DFT results

Within DFT-r2SCAN, Y2AgGe (Amm2) is found to have an elastic constant (C11) of 130 GPa, an elastic constant (C12) of 59.5 GPa, an elastic constant (C13) of 51.6 GPa, an elastic constant (C22) of 116 GPa, an elastic constant (C23) of 39.9 GPa and an elastic constant (C33) of 141 GPa. Within r2SCAN+rVV10, monoclinic Ca₂Ag₂ZnNi₇ (Pm) is found to have an energy of formation of -0.05 eV/atom. hexagonal Sc₄AuC₂Bi (P6̄m2) was studied in DFT-HSE06, where its calculated band gap equals 0.00 eV. orthorhombic TmCd₃ (Cmcm) was studied in DFT-r2SCAN, where its reflectance (450 nm) equals 55 %, its reflectance (550 nm) equals 59 %, its reflectance (633 nm) equals 61 % and its reflectance (650 nm) equals 62 %. triclinic Ni₇PdSi₈ (P1̄) was studied in DFT-r2SCAN, where its elastic constant (C45) equals 7.2 GPa, its elastic constant (C46) equals -0.5 GPa and its elastic constant (C56) equals -0.7 GPa. Cs₂PtCl₆(111) covered by MgCl₂(0001) was studied in r2SCAN+rVV10, where its work of separation equals 0.211 J/m², its shortest distance across equals 3.71 Å and its interface dipole equals 0.0231 eV. Within DFT-r2SCAN, tetragonal ScCoRu₂C (P4/mmm) is found to have a permittivity at 633 nm (ε1) of 12 and a permittivity at 633 nm (ε2) of 23. Within r2SCAN with spin–orbit coupling, conduction electrons in monoclinic Bi₄Ti₃O₁₂ is found to have a Seebeck coefficient at 600 K (doping 1e+18 per cm³) of -602 μV/K, a Seebeck coefficient at 600 K (doping 1e+19 per cm³) of -404 μV/K, a Seebeck coefficient at 600 K (doping 1e+20 per cm³) of -215 μV/K and a Seebeck coefficient at 600 K (doping 1e+21 per cm³) of -80 μV/K. SrMg2Si2 (I4/mmm) was studied in DFT-r2SCAN, where its states at the Fermi level equals 0.22 per eV per atom. Within r2SCAN with spin–orbit coupling, electrons in BaGe (Cmcm) (remark: The undoped crystal's own electrons and holes change the coefficient by 10 μV/K or more up to 10²¹ per cm³ at 300 K, up to 10²¹ at 600 K and up to 10²¹ at 900 K, and the second set's often at heavier doping and lower temperature too. Those values hang on the overlap, and on giving electrons and holes the same relaxation time. r2SCAN can close a real gap. HSE06 gives these bands no gap) is found to have a Seebeck coefficient at 300 K (doping 1e+18 per cm³) of -9 μV/K, a Seebeck coefficient at 300 K (doping 1e+19 per cm³) of -9 μV/K, a Seebeck coefficient at 300 K (doping 1e+20 per cm³) of -11 μV/K and a Seebeck coefficient at 300 K (doping 1e+21 per cm³) of -19 μV/K. rhombohedral Y₁₆Mg₃Rh₄Al (R3m) was studied in DFT-r2SCAN, where its magnetisation equals 0.042 T and its spin polarisation at Fermi level equals 0.0 %. A (110)-oriented surface of tetragonal Y₂CoZn (P4/mmm) (9.6 Å film) was studied in DFT-HSE06, where its density of states within about 0.2 eV of the Fermi level equals 0.554 states/eV per atom, its spin polarisation near the Fermi level equals 0.50 % and its largest spin moment on one atom equals 1.738 μB. Within DFT-r2SCAN, a (001)-oriented surface of CuAu-ordered CuAlS₂ (outermost layer half a plane of Cu, subsurface S) is found to have an outer atoms move out from slab middle (Cu) of -1.01 Å. Within DFT-r2SCAN, the (001) surface of Be2Mn2Al3Rh5Se16 (P2) (remark: may be polar) is found to have a surface energy of 0.79 J/m2. Within DFT-PBEsol, orthorhombic In₂S₂Te (Immm) is found to have a volume of 26.8 Å³/atom. Conduction electrons in cubic Au₂S (Pn3̄m) was studied in HSE06 with spin–orbit coupling, where its highest power factor over relaxation time (with a coefficient of at least 100 microvolt per K, 600 K) equals 35 ×10¹⁰ W/(m K² s). rhombohedral SrBi₂Al₂O₇ (R32) was studied in DFT-r2SCAN, where its elastic constant (C11) equals 113 GPa, its elastic constant (C12) equals 66.6 GPa, its elastic constant (C13) equals 25.8 GPa, its elastic constant (C33) equals 98.4 GPa, its elastic constant (C44) equals 18.6 GPa and its elastic constant (C14) equals 3.1 GPa. tetragonal BaIr₄Sn₆ (I4̄2m) was studied in DFT-r2SCAN, where its states at the Fermi level equals 0.21 per eV per atom. Within r2SCAN+rVV10, amorphous (B₂O₃)₀.₇(P₂O₅)₀.₃ (remark: a learned potential made the glass; this method failed its lab check; its conductivities tend to be low) is found to have a Allen-Feldman thermal conductivity (600 K) of 0.987 W/(m K). tetragonal Zr₂TiAuO (P4/mmm) was studied in DFT-r2SCAN, where its net moment equals 0.00 μB/atom. Within DFT-r2SCAN, tetragonal Ta₂NbIn (P4/mmm) is found to have a mean Bader charge (Ta) of 0.21 e, a mean Bader charge (Nb) of 0.19 e and a mean Bader charge (In) of -0.61 e. tetragonal Mg₄ZrAg₅ (P4/mmm) (-0.5% biaxial strain in the (110) plane) was studied in r2SCAN+rVV10, where its density of states within about 0.2 eV of the Fermi level equals 0.458 states/eV per atom. tetragonal LaAu₂Al₄Ge (P4/nmm) was studied in DFT-r2SCAN, where its volume equals 19.5 Å³/atom. Within r2SCAN+rVV10, orthorhombic PuSeI (Pmmn) is found to have a volume of 37.1 Å³/atom. Within r2SCAN+U, ZrGeMoO6 (P42nm) is found to have a mean electron mass of 6.60 m_e. InGaAs₂(112) [zincblende (110)] covered by HgCdTe₂(100) [zincblende (110)] was studied in r2SCAN+rVV10, where its work of separation equals 0.490 J/m², its shortest distance across equals 2.51 Å and its interface dipole equals 0.104 eV. Within DFT-r2SCAN, orthorhombic NiCrO₄ (Cmcm) is found to have a density of 4.27 g/cm³, an energy above competing phases of -91 meV/atom and a cohesive energy of 4.90 eV/atom. Ru6CoCu (Pm-3) was studied in PBEsol+DMFT, where its largest lasting moment of a d shell in the paramagnet equals 0.711 μB, its largest instantaneous moment of a d shell equals 1.645 μB and its mass enhancement of the quasiparticles equals 1.555. Within DFT-r2SCAN, HoPt2In (P63/mmc) is found to have a percent change of axes for 1 percent of volume (a) of 0.27 and a percent change of axes for 1 percent of volume (c) of 0.45. monoclinic C₂₂H₁₄ (P2₁) was studied in r2SCAN+rVV10, where its nearest neighbours (C–H) equals 1.08 Å and its nearest neighbours (C–C) equals 1.36 Å. orthorhombic LaNi₃Cu (Imma) was studied in DFT-r2SCAN, where its electrons per atom (filled shells, Cu 3d) equals 9.7 and its band centre from the Fermi level (filled shells, Cu 3d) equals -3.10 eV. Within r2SCAN+rVV10, monoclinic Na₃YPa₂Te₆ (C2/m) is found to have a field gradient Vzz (Y) of -0.32 ×10²¹ V/m² and a field gradient's asymmetry (Y) of 0.04.